Calculated properties

[phonons at Γ and the response to a field (r2SCAN+rVV10)] ordered Rb0.5Na0.5AlBiSb3 (Pmn21), temperature: 600, bands: hse06, carriers: electrons, doping: 19: static dielectric constant used in AMSET = 16.9, effective energy of the polar optical phonons = 12 meV